Formula	Symmetry	Method	Result
PbZn3Se4	P-43m	HISS+SOC	cell volume (8 atoms) 211.4 Å³
HfZrN2	P-6m2	DFT (PBEsol)	cell volume 46.34 Å³; number of formula units Z 1; volume per atom 11.58 Å³
LaGa3O3	Pc	r2SCAN meta-GGA	cell volume (70 atoms) 984.9 Å³
CaIrB	Cmce	DFT (PBE)	cell volume (24 atoms) 436.6 Å³
Ca₂MgMn₃	Ama2	DFT (PBE)	cell volume 519.4 Å³; number of formula units Z 4
KCu₄MgV₃O₁₃	P2₁/m	r2SCAN meta-GGA	cell volume (44 atoms) 526.7 Å³
KInPu₂Cl₈	P2/m	r²SCAN+U	cell volume (Z = 1) 405.0 Å³
RbTlMgSnO₄	R3c	HSE06 hybrid DFT	cell volume (hexagonal axes, 48 atoms) 882.7 Å³
DyIr₆B₄	P6/mmm	r2SCAN meta-GGA	cell volume 154.2 Å³; number of formula units Z 1
BaSrSi₄	P3̄m1	DFT (PBEsol)	cell volume 141.9 Å³; number of formula units Z 1
Cs₃Au₃Bi₂	R3̄m	r2SCAN meta-GGA	cell volume (hexagonal axes) 928.8 Å³; number of formula units Z 3
Al₂SbBi	I4̄2d	DFT (PBEsol)	cell volume (Z = 4) 488.4 Å³
HfZr₂TiO₈	P4̄m2	SevenNet-0 (machine-learned potential)	cell volume 134.3 Å³; number of atoms in the cell 12
Sc₆NiSi₂	P6̄2m	r2SCAN meta-GGA	cell volume (9 atoms) 178.3 Å³
BaPdHgGa	R3m	HSE06 hybrid DFT	cell volume (hexagonal axes) 317.4 Å³; number of atoms in the cell 12; volume per atom 26.45 Å³
Sr₃LaTi₄O₁₂	Amm2	r²SCAN+U	cell volume 480.8 Å³; number of atoms in the cell 40
In5P2As2Sb	I-4m2	DFT-LDA	cell volume 552.9 Å³; number of atoms in the cell 20; volume per atom 27.64 Å³
SrCaZr2O6	P4/mmm	DFT (PBE)	cell volume 143.6 Å³; number of atoms in the cell 10
CdHg₃S₄	P4̄3m	Stillinger-Weber (force field)	cell volume 200.5 Å³; number of formula units Z 1
Ba3As2S8	P-3m1	PET-MAD-S 1.6+D3(BJ) (machine-learned potential)	cell volume (Z = 1) 343.6 Å³
Pt2AuSn6	P-31m	r2SCAN meta-GGA	cell volume 225.5 Å³; number of formula units Z 1; volume per atom 25.05 Å³
Nb₃Fe₃Ni₃In₂Ga	Imm2	MACE-MPA-0 (machine-learned potential)	cell volume 343.2 Å³; number of atoms in the cell 24
Ba4SrCaO6	C2/m	SCAN+rVV10	cell volume 457.3 Å³; number of atoms in the cell 24
K₃IrO₃	P6₃/mmc	r2SCAN meta-GGA	cell volume 300.4 Å³; number of atoms in the cell 14